Calculated properties

We ran r2SCAN+U on Cu1 Na4 O8 Pd3 (C2/m, No. 12) and found that its E_form is -1.17 eV per atom. We ran r2SCAN+rVV10 on FePdSe4 (C2/m) and found that its E_form is -0.28 eV per atom. When Ca2 P3 Pt7 Sc1 (I-4m2, No. 119) is calculated with r2SCAN, the E_form is -1.15 eV per atom. We ran r2SCAN on o-Zr3N4 (NM calculation) and found that its E_form is -1.74 eV per atom. When N6 Pa2 Pu3 Zr1 (C2/m, No. 12) is calculated with r2SCAN, the E_form is -1.77 eV per atom. We ran r2SCAN on Mo4 V3 W4 (C2/m, No. 12) and found that its E_form is -0.09 eV per atom. We ran r2SCAN on Au1 Ba1 Ge3 Sr1 (Fmmm, No. 69) and found that its E_form is -0.71 eV per atom. When La4 O5 Se1 (P-3m1, No. 164) is calculated with r2SCAN, the E_form is -3.54 eV per atom.